Calculated properties

calcite-type NiCO₃; RPBE; unit cell volume (hexagonal axes): 290.4 Å³; number of formula units Z: 6; volume per atom: 9.680 Å³
B₂NP (P6̄m2); DFT (LDA); cell volume: 47.06 Å³; number of atoms in the cell: 4
Pb₂LiKCl₆ (P4/mmm); DFT (LDA); unit-cell volume: 331.8 Å³; number of formula units Z: 1
Al₄TiHf (F4̄3m); SCAN; volume of the conventional unit cell: 392.1 Å³; number of formula units Z: 4
SnMo₂TaSe₃S₅ (P3m1); PBE+D3(BJ); conventional cell volume (Z = 1): 236.1 Å³; volume per atom: 19.67 Å³
Rh₅TiHf₂ (Pbam); DFT (r2SCAN); conventional cell volume: 247.5 Å³; number of atoms in the cell: 16
Al₆N₃P₂As (Pmm2); DFT (r2SCAN); unit-cell volume (12 atoms): 149.0 Å³
CuCoO3 (R32); r2SCANh; volume of the conventional unit cell (hexagonal axes): 265.5 Å³; number of formula units Z: 6
WC-type MoN (P-6m2); DFT-PBE; cell volume: 20.39 Å³; number of formula units Z: 1
C₈O₄Te₂ (Pnnm); r2SCAN+D3(BJ); conventional cell volume: 452.2 Å³; number of formula units Z: 2
SnZn₄SiO₈ (I4̄); AM05; unit cell volume (28 atoms): 344.2 Å³; volume per atom: 12.29 Å³
Ta5Co2C5 (I4/mmm); DFT (r2SCAN); unit-cell volume: 269.8 Å³; number of atoms in the cell: 24
MoTaNb2W4 (C2/m); DFT (r2SCAN); volume of the unit cell (Z = 2): 264.6 Å³; volume per atom: 16.54 Å³
Y2Co2B2C (C2/m); DFT (r2SCAN); unit cell volume (Z = 2): 183.1 Å³
Ta₁₅Ti (Pm3̄m); DFT-PBEsol; unit cell volume: 281.8 Å³; number of atoms in the cell: 16; volume per atom: 17.61 Å³
VCrF₄ (P2₁/c); r2SCAN+U; volume of the conventional unit cell (12 atoms): 140.5 Å³; volume per atom: 11.71 Å³
wurtzite HgSe (P6₃mc); DFT (r2SCAN); volume of the unit cell (4 atoms): 118.4 Å³
VGaRb₄F₁₂ (P3̄m1); PET-MAD-S 1.6 (machine-learned potential); volume of the unit cell (Z = 1): 296.1 Å³
HgCd₂MgS₄ (I4̄2m); DFT (LDA); cell volume: 375.3 Å³; number of formula units Z: 2; volume per atom: 23.46 Å³
InY₅N₆ (P2/m); hybrid DFT (HSE06); conventional cell volume: 170.4 Å³; number of atoms in the cell: 12
Hf4InSnN2 (P-6m2); DFT (r2SCAN); conventional cell volume (Z = 1): 133.4 Å³
Mg2SnCdSe4 (P4/mmm); MACE-MPA-0 (machine-learned potential); cell volume (Z = 1): 188.4 Å³
Cs3Rb2BaBr6 (C2/m); r2SCAN+rVV10; volume of the unit cell: 1028 Å³; number of formula units Z: 2
Pt₁₀SrBa (P6/mmm); DFT-PBE; cell volume V: 232.8 Å³; number of formula units Z: 1; volume per atom: 19.40 Å³
HfPbI₆ (C2/m); r2SCAN+rVV10; unit cell volume: 660.5 Å³; number of atoms in the cell: 16; volume per atom: 41.28 Å³
Li₃B₅O₉ (P2₁2₁2₁); DFT (r2SCAN); cell volume (Z = 4): 614.0 Å³
TlCsTe₃ (Pmmn); r2SCAN+rVV10; unit cell volume: 381.1 Å³; number of atoms in the cell: 10
NbMnB2 (Amm2); DFT-PBE; volume of the conventional unit cell: 80.28 Å³; number of formula units Z: 2
InSrP (P6̄m2); PET-OMat-S (machine-learned potential); volume of the unit cell (3 atoms): 83.57 Å³
LaSc5Al4 (P4/mmm); DFT (r2SCAN); unit cell volume (Z = 1): 215.3 Å³
SnHf₂GeO₈ (Immm); DFT-PBEsol; conventional cell volume (24 atoms): 278.4 Å³
Sc₄P₃S (Cmmm); vdW-DF-C09; cell volume V: 287.5 Å³; number of formula units Z: 2; volume per atom: 17.97 Å³